* In2CS (space group I-42d, tetragonal): PET-OMat-S+D3(BJ) (machine-learned potential) Voigt–Reuss–Hill shear modulus 37.18 GPa, polycrystalline Young's modulus (Hill) 96.47 GPa, stiffness matrix element C11 113.1 GPa, stiffness matrix element C12 63.12 GPa, stiffness matrix element C13 63.06 GPa, stiffness matrix element C33 109.4 GPa
* Pd2Ba4TeS (space group Imma, orthorhombic): PET-OMAD-S+D3(BJ) (machine-learned potential) Voigt–Reuss–Hill shear modulus 19.31 GPa, polycrystalline Young's modulus (Hill) 50.58 GPa, Γ-point frequency of the computational cell's topmost phonon branch 161.6 cm⁻¹, mixing energy relative to Ba2PdS and Ba2PdTe in the Imma structure 46.59 meV per atom, Poisson's ratio (Hill) 0.309, polycrystalline longitudinal elastic wave velocity v_l 3.517 km s⁻¹
* Ca2RbO6At (space group R-3, rhombohedral): DFT-PBEsol Voigt–Reuss–Hill shear modulus 32.19 GPa, polycrystalline Young's modulus (Hill) 82.17 GPa, stiffness matrix element C11 113.0 GPa, stiffness matrix element C12 47.44 GPa, stiffness matrix element C13 28.06 GPa
* Cd4ZnSeTe4 (space group I-4m2): PET-OMAD-S (machine-learned potential) Voigt–Reuss–Hill shear modulus 15.68 GPa, polycrystalline Young's modulus (Hill) 41.97 GPa, stiffness matrix element C11 68.92 GPa, stiffness matrix element C12 24.08 GPa, stiffness matrix element C13 36.79 GPa, stiffness matrix element C33 56.62 GPa
* BiZnCsBr6 (space group P312, trigonal): SOGGA Voigt–Reuss–Hill shear modulus 4.62 GPa, polycrystalline Young's modulus (Hill) 12.44 GPa, stiffness matrix element C11 23.81 GPa, stiffness matrix element C12 12.98 GPa, stiffness matrix element C13 9.86 GPa
* AgHf3 (space group Pm-3n, cubic): PET-OMAD-S (machine-learned potential) Voigt–Reuss–Hill shear modulus 43.23 GPa, polycrystalline Young's modulus (Hill) 114.9 GPa, stiffness matrix element C11 192.8 GPa, stiffness matrix element C12 71.41 GPa, stiffness matrix element C44 34.36 GPa, Γ-point frequency of the computational cell's topmost phonon branch 188.0 cm⁻¹
* In2AlAs2Bi (space group Imm2, orthorhombic): DFT-PBEsol Voigt–Reuss–Hill shear modulus 23.70 GPa, polycrystalline Young's modulus (Hill) 61.56 GPa, Poisson's ratio (Hill) 0.299, polycrystalline longitudinal elastic wave velocity v_l 3.766 km s⁻¹, v_t (polycrystal) 2.017 km s⁻¹, Debye temperature (elastic) 217.7 K
* AlSb3Nb4O16 (space group P1, triclinic): MACE-MPA-0 (machine-learned potential) Voigt–Reuss–Hill shear modulus 20.89 GPa, polycrystalline Young's modulus (Hill) 47.86 GPa, Poisson's ratio (Hill) 0.145, polycrystalline longitudinal elastic wave velocity v_l 3.320 km s⁻¹, v_t (polycrystal) 2.139 km s⁻¹, Debye temperature (elastic) 280.7 K
* CuPdRhZr (space group Pmmm, orthorhombic): PET-OMAD-S (machine-learned potential) Voigt–Reuss–Hill shear modulus 79.56 GPa, polycrystalline Young's modulus (Hill) 207.8 GPa, Poisson's ratio (Hill) 0.306, polycrystalline longitudinal elastic wave velocity v_l 5.268 km s⁻¹, v_t (polycrystal) 2.786 km s⁻¹, Debye temperature (elastic) 378.1 K
* CuAlO2 (space group R3m): MACE-MPA-0 (machine-learned potential) Voigt–Reuss–Hill shear modulus 32.40 GPa, polycrystalline Young's modulus (Hill) 88.56 GPa, stiffness matrix element C11 201.8 GPa, stiffness matrix element C12 109.9 GPa, stiffness matrix element C13 80.08 GPa, stiffness matrix element C33 114.3 GPa
* SrNi2Si (space group Pmmn): PET-OMat-S (machine-learned potential) Voigt–Reuss–Hill shear modulus 23.15 GPa, polycrystalline Young's modulus (Hill) 62.24 GPa, Poisson's ratio (Hill) 0.344, polycrystalline longitudinal elastic wave velocity v_l 4.326 km s⁻¹, v_t (polycrystal) 2.108 km s⁻¹, Debye temperature (elastic) 266.2 K
* TiSrSb (space group I4/mmm, tetragonal): hybrid DFT (HSE06) Voigt–Reuss–Hill shear modulus 28.58 GPa, polycrystalline Young's modulus (Hill) 70.02 GPa, stiffness matrix element C11 92.04 GPa, stiffness matrix element C12 40.42 GPa, stiffness matrix element C13 30.98 GPa, stiffness matrix element C33 38.79 GPa
* AlGa3N2P2 (space group Cmm2, orthorhombic): DFT-PBEsol Voigt–Reuss–Hill shear modulus 64.74 GPa, polycrystalline Young's modulus (Hill) 164.5 GPa, Poisson's ratio (Hill) 0.271, theoretical Vickers hardness (H_v, empirical model) 9.776 GPa, polycrystalline longitudinal elastic wave velocity v_l 6.807 km s⁻¹, v_t (polycrystal) 3.817 km s⁻¹
* Al2Co2Ti (space group R3m, rhombohedral): EAM (force field) (remark: doubtful: it relaxed to a cell whose proportions differ from the given one's by over 8%) Voigt–Reuss–Hill shear modulus 45.22 GPa, polycrystalline Young's modulus (Hill) 119.0 GPa, stiffness matrix element C11 185.3 GPa, stiffness matrix element C12 80.15 GPa, stiffness matrix element C13 64.05 GPa, stiffness matrix element C33 184.0 GPa
* W2RhCo (space group P4/mmm): SevenNet-l3i5 (machine-learned potential) Voigt–Reuss–Hill shear modulus 76.06 GPa, polycrystalline Young's modulus (Hill) 211.9 GPa, stiffness matrix element C11 455.6 GPa, stiffness matrix element C12 222.0 GPa, stiffness matrix element C13 276.3 GPa, stiffness matrix element C33 530.2 GPa
* PdCa2Se (space group R-3m, rhombohedral): DFT-PBEsol Voigt–Reuss–Hill shear modulus 24.60 GPa, polycrystalline Young's modulus (Hill) 63.21 GPa, stiffness matrix element C11 78.71 GPa, stiffness matrix element C12 27.94 GPa, stiffness matrix element C13 37.11 GPa
* Ti2PdSi2 (space group Immm): PET-OMAD-S (machine-learned potential) Voigt–Reuss–Hill shear modulus 82.36 GPa, polycrystalline Young's modulus (Hill) 209.1 GPa, Poisson's ratio (Hill) 0.270, polycrystalline longitudinal elastic wave velocity v_l 6.684 km s⁻¹, v_t (polycrystal) 3.754 km s⁻¹, Debye temperature (elastic) 507.9 K
* HgZnCd4Te6 (space group P1, triclinic): Stillinger-Weber (force field) Voigt–Reuss–Hill shear modulus 19.24 GPa, polycrystalline Young's modulus (Hill) 50.43 GPa, Γ-point frequency of the computational cell's topmost phonon branch 249.6 cm⁻¹, mixing energy relative to Cd2HgTe3 and Cd2ZnTe3 in the Cc structure 1.394 meV per atom, Poisson's ratio (Hill) 0.311, polycrystalline longitudinal elastic wave velocity v_l 3.356 km s⁻¹
* NaSbS2 (space group C2/c): MACE-MPA-0 (machine-learned potential) Voigt–Reuss–Hill shear modulus 14.48 GPa, polycrystalline Young's modulus (Hill) 35.64 GPa, Poisson's ratio (Hill) 0.231, polycrystalline longitudinal elastic wave velocity v_l 3.457 km s⁻¹, v_t (polycrystal) 2.045 km s⁻¹, Debye temperature (elastic) 230.5 K
* TaNbInB (space group P-3m1), on the lattice of TaNbInC: MACE-MPA-0 (machine-learned potential) Voigt–Reuss–Hill shear modulus 73.84 GPa, polycrystalline Young's modulus (Hill) 194.5 GPa, stiffness matrix element C11 262.2 GPa, stiffness matrix element C12 132.0 GPa, stiffness matrix element C13 131.6 GPa, stiffness matrix element C33 279.0 GPa
* TaSn2ScO6 (space group Amm2, orthorhombic): PET-MAD-S 1.6+D3(BJ) (machine-learned potential) Voigt–Reuss–Hill shear modulus 40.21 GPa, polycrystalline Young's modulus (Hill) 107.2 GPa, Poisson's ratio (Hill) 0.333, polycrystalline longitudinal elastic wave velocity v_l 4.869 km s⁻¹, v_t (polycrystal) 2.434 km s⁻¹, Debye temperature (elastic) 339.9 K
* CoFe7 (space group I4/mmm, tetragonal): EAM (force field) Voigt–Reuss–Hill shear modulus 78.12 GPa, polycrystalline Young's modulus (Hill) 204.0 GPa, stiffness matrix element C11 309.6 GPa, stiffness matrix element C12 68.62 GPa, stiffness matrix element C13 147.6 GPa, stiffness matrix element C33 227.6 GPa
* In2BaP2 (space group R-3m, rhombohedral): DFT-PBEsol Voigt–Reuss–Hill shear modulus 32.61 GPa, polycrystalline Young's modulus (Hill) 81.25 GPa, stiffness matrix element C11 101.8 GPa, stiffness matrix element C12 23.83 GPa, stiffness matrix element C13 32.03 GPa, stiffness matrix element C33 100.1 GPa
* AgSrBaAs (space group F-43m, cubic): PET-MAD-S 1.6 (machine-learned potential) Voigt–Reuss–Hill shear modulus 18.95 GPa, polycrystalline Young's modulus (Hill) 48.57 GPa, stiffness matrix element C11 78.88 GPa, stiffness matrix element C12 16.08 GPa, stiffness matrix element C44 13.35 GPa, Poisson's ratio (Hill) 0.281